DFT results

FeNi4PdPt2 in P-4m2, no. 115 was studied in GGA-PBEsol, where its cell volume (Z = 2) equals 197.1 Å³. Within GFN1-xTB (tight binding), Al4As3Sb in Amm2 is found to have a cell volume (16 atoms) of 361.3 Å³ and a volume per atom of 22.58 Å³. Within BEEF-vdW, rock-salt strontium monoxide in Fm-3m, no. 225 is found to have a cell volume (Z = 4) of 142.4 Å³ and a volume per atom of 17.80 Å³. Within RPBE, GeSi in P-3m1, no. 164 is found to have a cell volume of 270.8 Å³ and a number of formula units Z of 6.